compound  symmetry  method  result
Zr$_{2}$TiNiSi$_{4}$  Pm, no. 6  GGA-PBE  cell volume V (Z = 1) 125.1 Å³
chalcopyrite MgSiP$_{2}$  -  PET-OMat-S (machine-learned potential)  cell volume V 338.8 Å³; number of atoms in the cell 16; volume per atom 21.18 Å³
Ti$_{36}$N$_{43}$  R3, no. 146  r2SCAN meta-GGA  unit cell volume (hexagonal axes, Z = 3) 2410 Å³
Ta7W5  Cmmm  PET-OMat-S (machine-learned potential)  unit-cell volume (Z = 2) 414.8 Å³
TaReSe$_{3}$Te  P3m1, no. 156  rev-vdW-DF2  cell volume V 134.7 Å³; number of formula units Z 1
LiRaN  Pnma, no. 62  r2SCAN+rVV10  unit cell volume (Z = 4) 234.8 Å³; volume per atom 19.57 Å³
LiAu3  Pm-3m  GGA-PBEsol  volume of the unit cell 63.21 Å³; number of atoms in the cell 4
Pd$_{2}$AuSn  P4/mmm, no. 123  TM  unit cell volume (Z = 1) 66.16 Å³
Hf$_{3}$Ge$_{2}$  P4/mbm, no. 127  revPBE  unit cell volume (10 atoms) 193.3 Å³; volume per atom 19.33 Å³
HfTiMo$_{2}$N$_{4}$  Pmm2, no. 25  GGA-PBEsol  unit cell volume 79.91 Å³; number of atoms in the cell 8
ordered ZrS$_{0.5}$Te$_{1.5}$  Pm, no. 6  r2SCAN+rVV10  volume of the unit cell 177.1 Å³; number of atoms in the cell 6
ordered Zr$_{0.25}$Ti$_{0.75}$Si  Pm, no. 6  PET-OMat-S (machine-learned potential)  unit-cell volume (8 atoms) 125.6 Å³
Zn3GaAlS6  R3m  GGA-PBEsol  unit cell volume (hexagonal axes) 628.6 Å³; number of atoms in the cell 33
RbAcTiS$_{4}$  P2$_{1}$/m, no. 11  r2SCAN+rVV10  cell volume 404.0 Å³; number of formula units Z 2; volume per atom 28.86 Å³
Sc$_{2}$Ge$_{2}$O$_{5}$  P$\bar{3}$m1, no. 164  rev-vdW-DF2  unit-cell volume (Z = 1) 117.8 Å³; volume per atom 13.09 Å³
Ga$_{3}$B$_{3}$N$_{5}$P  P$\bar{6}$m2, no. 187  rev-vdW-DF2  conventional cell volume (12 atoms) 164.3 Å³; volume per atom 13.70 Å³
In2AsSb  P3m1  GGA-PBE  conventional cell volume 132.2 Å³; number of formula units Z 1
PbCdSn$_{2}$TeSe$_{3}$  Pmm2, no. 25  r2SCAN meta-GGA  unit-cell volume 224.4 Å³; number of formula units Z 1; volume per atom 28.05 Å³
CuHgAlS$_{3}$  Pmm2, no. 25  HSE06 hybrid DFT  cell volume V (Z = 2) 252.1 Å³
Ti$_{2}$MnIr  P4/mmm, no. 123  PET-OMat-S (machine-learned potential)  cell volume V 56.20 Å³; number of formula units Z 1
Ca$_{4}$ScSn$_{3}$  I4/mcm, no. 140  r2SCAN meta-GGA  conventional cell volume (Z = 4) 934.7 Å³; volume per atom 29.21 Å³
CdSnAsP  I212121  GGA-PBEsol  unit-cell volume (Z = 4) 421.3 Å³
YIn$_{2}$N$_{3}$  Cmcm, no. 63  GGA-PBE  unit cell volume 381.7 Å³; number of formula units Z 4
B2 AuCd  -  BLYP  unit cell volume 39.89 Å³; number of atoms in the cell 2; volume per atom 19.95 Å³